First-principles data

crystal	space group	method	remark	result
SmPd5Si	P4/mmm	DFT (PBE)	-	cell volume 119.1 Å³; number of atoms in the cell 7; volume per atom 17.01 Å³
SnZnSe2	P63mc	SCAN+rVV10	-	cell volume (Z = 2) 210.0 Å³
PdAuIn2	P-3m1	MACE-MPA-0 (machine-learned potential)	-	cell volume (4 atoms) 88.35 Å³
HgMnTe3O12	P2_1/c	r2SCAN+U	-	cell volume (Z = 4) 939.1 Å³
WMoSe4	P-6m2	GFN1-xTB (tight binding)	doubtful: it relaxed to a cell whose proportions differ from the given one's by over 8%	cell volume 116.1 Å³; number of formula units Z 1
β-O	R-3m	r2SCAN+D3(BJ)	-	cell volume (hexagonal axes) 104.1 Å³; number of atoms in the cell 6
La2Y2AlGa3	P-4m2	PET-OMAD-S (machine-learned potential)	-	cell volume 190.8 Å³; number of atoms in the cell 8
Zn(OH)2	Cm	r2SCAN+rVV10	-	cell volume 88.50 Å³; number of formula units Z 2; volume per atom 8.850 Å³